crystal  space group  theory  POP share of the total hole scattering rate at 600 K (pure crystal) [%]  AMSET peak σS² along the most favorable axis divided by σS² along the least favorable axis at equal p-type doping and 600 K  peak thermoelectric power factor (PF) for holes along the most favorable axis calculated with AMSET at 600 K [μW/(cm K²)]  electrical conductivity σ computed with AMSET for 10¹⁹ cm⁻³ hole doping at 600 K [S/cm]  μ_h (p = 10¹⁹ cm⁻³, 600 K, AMSET) [cm²/(V s)]
Ge1 K2 Se4  P21/c, monoclinic  AMSET without the carriers' screening of phonons (r2SCAN's bands fitted to HSE06's, with spin-orbit coupling)  98  2.8  0.9  0.00  0.0